Calculated properties

Formula; Symmetry; Theory; Result
Cr6PdPtN2; Fm-3m, cubic; hybrid DFT (HSE06); volume of the unit cell (Z = 4) 436.1 Å³
ThRhSi3; I4mm, tetragonal; DFT (r2SCAN); "volume of the unit cell (10 atoms) 175.5 Å³; volume per atom 17.55 Å³"